DFT results

Within r2SCAN+rVV10, the (110) face of BiCa₂ (I4/mmm) (top layer a half-occupied layer of Ca, then CaBi, from the bulk band edges) is found to have an E_vac − E_VBM of 2.37 eV. Within r2SCAN+rVV10, the 121Sb Mössbauer spectrum of Ca₃SbP (Cmcm) is found to have a Sb isomer shift relative to InSb of 1.44 mm/s, a Sb quadrupole coupling constant of -4.55 mm/s, a Vzz(Sb) of 10.4 ×10²¹ V/m² and an electric field gradient asymmetry η at the antimony nucleus of 0.90. Within DFT (r2SCAN), AlB2-type LuB₂ is found to have an interband part of Im ε(ω) at a photon energy of 0.5 eV of 0.00, an interband part of Im ε(ω) at a photon energy of 0.75 eV of 0.00, an interband part of Im ε(ω) at a photon energy of 1 eV of 0.08, an interband part of Im ε(ω) at a photon energy of 1.25 eV of 0.85, an interband part of Im ε(ω) at a photon energy of 1.5 eV of 4.1 and an interband part of Im ε(ω) at a photon energy of 2 eV of 7.8. AlPd₃Ca (Cm) was studied in DFT (r2SCAN), where its free-carrier plasma frequency equals 3.85 eV, its Fermi velocity vF (rms) equals 6.13 ×10⁵ m/s, its ρ0 × λ equals 21.2 ×10⁻¹⁶ Ω m², its minimum plasma frequency equals 3.32 eV, its largest intraband plasma frequency equals 4.68 eV and its electrical resistivity times electron mean free path (ρ·λ) for transport along the best axis equals 15.1 ×10⁻¹⁶ Ω m². Within DFT (r2SCAN), Fe₃V₁₃ (Amm2) is found to have a shortest V–V bond length of 2.50 angstrom and a minimum V–Fe interatomic distance of 2.52 angstrom. TaPtSi (Cmcm) was studied in DFT (r2SCAN), where its N(E) within ~0.2 eV of EF equals 0.576 states/eV per atom, its VRH shear modulus G equals 91.68 GPa, its Young's modulus E in the Hill approximation equals 244.3 GPa, its total energy with respect to the Pnma structure equals 188.7 meV atom⁻¹, its isotropic Poisson ratio (VRH) equals 0.332 and its longitudinal sound speed in the polycrystalline material equals 4.987 km s⁻¹. Within DFT (r2SCAN), AgGeSbO5 (C2/c) is found to have a Vzz(Sb) of -7.52 ×10²¹ V/m², an electric field gradient asymmetry η at the antimony nucleus of 0.98, a Sb quadrupolar coupling magnitude of 98.7 MHz and a frequency of the uppermost Sb NQR line of 26.2 MHz. AlGeSe (R3̄m) was studied in Boltzmann equation in r2SCAN+rVV10 (remark: relaxed again to a c axis 6% shorter than its try's), where its fraction of the phonon thermal conductivity carried by interband tunneling at 300 K (r2SCAN BTE) equals 0.24 % and its average relative linewidth ⟨Γ/ω⟩ at 300 K from the r2SCAN phonon Boltzmann equation equals 0.57 %. La2Mg3Sn2 (C2/m) was studied in DFT (r2SCAN), where its minimum Mg–Sn interatomic distance equals 2.93 angstrom, its shortest Mg–Mg bond length equals 3.05 angstrom and its minimum La–Sn interatomic distance equals 3.34 angstrom. Within r2SCAN+rVV10, RbGeH3 (R3m) is found to have a calculated bandgap of 2.16 eV. Within HSE06+SOC, the Mg0.3125Cd0.6875Se/CdSe0.625S0.375 heterojunction, pseudomorphic on Mg0.3125Cd0.6875Se(001) is found to have a conduction-band edge of the second layer above that of the first layer of -0.326 eV, a valence-band edge of the first layer above that of the second layer of -0.056 eV, a calculated Eg(first layer) of 1.956 eV and a calculated Eg(second layer) of 1.575 eV. Within DFT (r2SCAN), Ti₂Ge (I4/mmm) is found to have an enthalpy of formation of -0.65 eV per atom.